Computed values

[r2SCAN] trigonal Cu₄Ba₃P₄ (P3̄m1): absorption cross section per unit volume of a small sphere in water from 400 to 700 nm = 16 μm²/μm³, absorption cross section per unit volume of a small sphere in water from 700 to 1350 nm = 9.0 μm²/μm³
[r2SCAN+rVV10] orthorhombic Sn₂BiTe₄ (Fdd2): formation energy = -0.2 eV/atom
[SevenNet-0+D3(BJ) (machine-learned potential)] orthorhombic Ga₄GeSb₂Te (Fmm2), Fmm2 ordered phase: B_0 = 41 GPa
[PBEsol] trigonal CuCo₂La₆Ba₃ (P3̄1m): speed of sound (shear waves, polycrystal) = 1.187 km/s, Debye temperature from elastic constants = 120.8 K
[r2SCAN] tetragonal In₆Pd₄Sr (I4̄2m): interband contribution to ε_2 at 0.5 eV = 52, interband contribution to ε_2 at 0.75 eV = 29, interband contribution to ε_2 at 1 eV = 19, interband contribution to ε_2 at 1.25 eV = 32, interband contribution to ε_2 at 1.5 eV = 28, interband contribution to ε_2 at 2 eV = 23
[derived from r2SCAN and from AFQMC on cohesion (with the RPA's size correction)] B₂O₃-II: volumetric cohesive energy E_coh/V from auxiliary-field QMC = 0.893 eV/Å³
[B3LYP] rock-salt MgSe: atomic volume = 21 A^3/atom
[r2SCAN] tetragonal NiFe₂U (P4/mmm): wavelength of the reflectance dip = 450 nm, reflectivity at the dip = 51 %
[r2SCAN] tetragonal Cu₂TiHfGe₄ (P4mm): Re ε_r at 633 nm wavelength = 3.7, imaginary part of the relative permittivity at 633 nm = 24
[r2SCAN] Ni3Sn (P63/mmc), -2.4% uniaxial strain along [1-100]: lowest Γ-point phonon frequency excluding acoustic modes (imaginary reported as negative) = 103.0 1/cm
[r2SCAN] monoclinic Ca₄SrP₈ (C2/m): electron polaron coupling constant α = 0.900, electron polaron binding energy E_p = 31 meV, polaron-renormalized electron effective mass = 0.64 m0, α_h = 0.964, hole polaron binding energy = 33 meV, h⁺ polaron eff. mass = 0.81 m0
[r2SCAN+rVV10 and r2SCAN] orthorhombic Au₂GeS₃ (Cmc2₁): electron polaron coupling constant α = 0.314, electron polaron binding energy E_p = 10 meV, polaron-renormalized electron effective mass = 0.40 m0, α_h = 0.411, hole polaron binding energy = 13 meV, h⁺ polaron eff. mass = 0.65 m0
[r2SCAN with HSE06 band edges] tetragonal ZnAs₂ (P4₃2₁2), As vacancy, site 8b, x/a = 0.0, y/b = 0.98, z/c = 0.87: PL FWHM (300 K, hole capture, initial charge -1) = 0.30 eV
[r2SCAN] orthorhombic Ga₂ZnAgMg (Cmcm) (remark: metallic, and in good metals electrons carry most of the heat): K/G = 3.05, longitudinal wave velocity = 3.97 km/s, transverse speed of sound = 1.90 km/s, Debye-averaged speed of sound = 2.13 km/s, Debye temperature (Θ_D) = 245 K, κ_L,min = 0.64 W/m·K
[r2SCAN] BaCaAuN (Cmcm): nearest-neighbour bond length d(Ca–N) = 2.44 Å, nearest-neighbour bond length d(Ba–N) = 2.71 Å, shortest Au–Au bond length = 2.99 Å
[r2SCAN+U] orthorhombic CrCl₂ (Pnnm): Curie–Weiss θ = -5.1 K [measured: Curie-Weiss temperature -149 K (magnetic susceptibility)]
[r2SCAN+rVV10 shifted to the HSE06 gap] monoclinic C₁₂H₁₇NS₂ (P2₁): static index of refraction (electronic only) = 1.78, optical dielectric constant = 3.18, real part of the complex refractive index at 589 nm = 1.82, long-wavelength birefringence = 0.139, 589 nm birefringence = 0.162, constringence = 28
[r2SCAN+rVV10] orthorhombic C₈H₆N₂O₄ (C222₁): energy above the convex hull = 365 meV atom⁻¹, energy of cohesion = 5.09 eV/atom, theoretical density = 1.73 g/cm³
[r2SCAN] orthorhombic NiCo₅Hf₆ (Immm): magnetic moment per atom = 0.3 Bohr magnetons per atom
[r2SCAN] trigonal AlNi₂Si₂ (P3̄m1): nearest-neighbour bond length d(Ni–Si) = 2.25 Å, nearest-neighbour bond length d(Ni–Al) = 2.42 Å
[r2SCAN+rVV10] C7H11KO9S (P-1): second-order elastic constant C11 = 29.4 GPa, second-order elastic constant C12 = 14.3 GPa, second-order elastic constant C13 = 16.0 GPa, second-order elastic constant C22 = 32.4 GPa, second-order elastic constant C23 = 13.9 GPa, second-order elastic constant C33 = 44.5 GPa
[r2SCAN+rVV10] monoclinic SnCdAg₂SeS₃ (Pc): calculated bandgap = 0.8 eV
[PBEsol] tetragonal AlAg₂Pd₂ (I4/mmm), +4.5% shear deformation between [100] and [001] (remark: without LO-TO splitting): maximum zone-center phonon frequency (no LO-TO splitting) = 342 1/cm
[r2SCAN] tetragonal In₂Ti₄C (I4₁/amd): ρ × λ (worst axis) = 29.4 ×10⁻¹⁶ Ω m², degree of transport spin polarisation = -20 %